Calculated properties

| Compound | Symmetry | Theory | Calculated gap slope with log volume [eV] | Calculated least direct gap slope with log volume [eV] |
|---|---|---|---|---|
| PdF2 | Pbca | r²SCAN | 1.70 | 0.88 |